First-principles data

formula, symmetry, case, theory, remark, result
ZnGeAsP, Cc, electrons, r2SCAN+SOC, -, highest power factor normalised by the relaxation time at room temperature with a Seebeck coefficient of magnitude no less than 100 microvolts per K 16 ×10¹⁰ W/(m K² s)
Ca2MgMoO6, P21/c, holes, r2SCAN+SOC, "The holes are so heavy that they may hop rather than move in bands, which the calculation assumes", maximum S²σ/τ at room temperature 9.9 ×10¹⁰ W/(m K² s); maximum S²σ/τ at 600 K 12 ×10¹⁰ W/(m K² s); maximum S²σ/τ at 900 K 15 ×10¹⁰ W/(m K² s)
tetragonal TlSb4F13, I-4, hole carriers, r2SCAN+SOC, "The holes are so heavy that they may hop rather than move in bands, which the calculation assumes", maximum S²σ/τ at room temperature 7.6 ×10¹⁰ W/(m K² s); maximum S²σ/τ at 600 K 9.6 ×10¹⁰ W/(m K² s); maximum S²σ/τ at 900 K 10 ×10¹⁰ W/(m K² s)
cubic ZrRhBi, F-43m, hole carriers, r2SCAN+SOC, "The undoped crystal's own electrons and holes change the coefficient by 10 μV/K or more up to 10¹⁸ per cm³ at 900 K, and the second set's often at heavier doping and lower temperature too. Those values hang on the gap, and on giving electrons and holes the same relaxation time. HSE06 gives these bands a gap of 1.25 eV", highest power factor normalised by the relaxation time at 600 K with a Seebeck coefficient of magnitude no less than 100 microvolts per K 29 ×10¹⁰ W/(m K² s)
rhombohedral AuRhS2, R-3m, electron transport, r2SCAN+SOC, "The undoped crystal's own electrons and holes change the coefficient by 10 μV/K or more up to 10¹⁹ per cm³ at 900 K, and the second set's often at heavier doping and lower temperature too. Those values hang on the gap, and on giving electrons and holes the same relaxation time. r2SCAN usually makes a gap too narrow. HSE06 gives these bands a gap of 1.53 eV", maximum S²σ/τ at room temperature 17 ×10¹⁰ W/(m K² s); maximum S²σ/τ at 600 K 47 ×10¹⁰ W/(m K² s); maximum S²σ/τ at 900 K 91 ×10¹⁰ W/(m K² s)
rhombohedral AlGeTe, R-3m, electron transport, r2SCAN+SOC, "The undoped crystal's own electrons and holes change the coefficient by 10 μV/K or more up to 10¹⁸ per cm³ at 900 K, and the second set's often at heavier doping and lower temperature too. Those values hang on the gap, and on giving electrons and holes the same relaxation time. r2SCAN usually makes a gap too narrow. HSE06 gives these bands a gap of 1.19 eV", maximum S²σ/τ at 600 K 33 ×10¹⁰ W/(m K² s); maximum S²σ/τ at 900 K 67 ×10¹⁰ W/(m K² s)
Ga2Ge2O7, P21/c, holes, HSE06+SOC, -, maximum S²σ/τ at room temperature 31 ×10¹⁰ W/(m K² s); maximum S²σ/τ at 600 K 35 ×10¹⁰ W/(m K² s); maximum S²σ/τ at 900 K 34 ×10¹⁰ W/(m K² s)
tetragonal CuHg2GaSe4, I-42m, hole carriers, r2SCAN+SOC, "The undoped crystal's own electrons and holes change the coefficient by 10 μV/K or more up to 10¹⁹ per cm³ at 300 K, up to 10²⁰ at 600 K and up to 10²⁰ at 900 K, and the second set's often at heavier doping and lower temperature too. Those values, of which some even have their sign reversed, hang on the gap, and on giving electrons and holes the same relaxation time. r2SCAN can close a real gap", highest power factor normalised by the relaxation time at room temperature with a Seebeck coefficient of magnitude no less than 100 microvolts per K 10 ×10¹⁰ W/(m K² s)